Simulation summary

Q: What does revPBE0 give for Cd3ZnSSeTe2 (Cm, monoclinic)?
A: The unit cell volume (16 atoms) is 480.5 Å³ and the volume per atom is 30.03 Å³.

Q: What does PBEsol give for ZrSc2PbO6 (I-42m, tetragonal)?
A: The cell volume (Z = 2) is 247.5 Å³.